Simulation summary

* NbGa3/β-Ga2O3 (001) Schottky junction: DFT (r2SCAN) interfacial energy σ 1.50 J/m²
* Sr2GaGe3 (Cm): DFT (r2SCAN) heat of formation -0.58 eV/atom
* CsCaPmBr6 (#163): r2SCAN+rVV10 (remark: 4f levels left out) ΔE_hull 47 meV/atom, density ρ 3.62 g/cm3
* monolayer ZrNCl on Mg(0001): r2SCAN+rVV10 unrelaxed work of adhesion 0.240 J/m², monolayer–substrate separation 3.53 Å, contact work function 3.91 eV, shift of the vacuum level caused by the 2D overlayer 0.807 eV